According to r²SCAN, Sc₃AgC (space group I4/mcm, no. 140) has a mean Bader charge (Sc) of 1.56 e, a mean Bader charge (Ag) of -2.30 e and a mean Bader charge (C) of -2.38 e.
According to GGA-PBEsol, BaInSn₄ (space group Immm, no. 71) has a formation energy of -0.36 eV per atom.